Calculated properties

Cr3Si in Fm-3m, (110) face, 6.0 Å thick by DFT-PBEsol (remark: doubtful) → theoretical band gap Eg 0.00 eV [measured: bulk Cr3Si (A15, Pm-3n): band gap = 0 eV (metallic, no gap)]
Tl2SbF5 in P4mm by hybrid DFT (HSE06) → theoretical band gap Eg 4.63 eV
SiO2N in Imma by GW (G0W0@r2SCAN) → theoretical band gap Eg 10.39 eV
ZrMg2Br6 in P3m1 by hybrid DFT (HSE06) → theoretical band gap Eg 1.60 eV
CoLa2Ge3 in P6/mmm by DFT-PBE → theoretical band gap Eg 0.00 eV
Ti2BaRaSe6 in P3m1 by HSEsol → theoretical band gap Eg 0.29 eV
orthorhombic BaBr2 in Pnma by HSE06@PBE → theoretical band gap Eg 5.35 eV
Ge2STe in R3m, +1.5% isotropic strain within the (0001) plane by LDA (VWN) → theoretical band gap Eg 0.56 eV